First-principles data

Ti₂Ni₂InSb [I4̄2d] was studied in r2SCAN + SOC (remark: The undoped crystal's own electrons and holes change the coefficient by 10 μV/K or more up to 10¹⁹ per cm³ at 600 K and up to 10²⁰ at 900 K, and the second set's often at heavier doping and lower temperature too. Those values, of which some even have their sign reversed, hang on the gap, and on giving electrons and holes the same relaxation time. HSE06 gives these bands a gap of 0.60 eV), where its undoped a-axis Seebeck coefficient at room temperature equals -197 uV/K, its undoped a-axis Seebeck coefficient at 600 K equals -119 uV/K, its undoped a-axis Seebeck coefficient at 900 K equals -115 uV/K, its Sc (undoped, 300 K) equals -273 uV/K, its Sc (undoped, 600 K) equals -188 uV/K and its Sc (undoped, 900 K) equals -162 uV/K.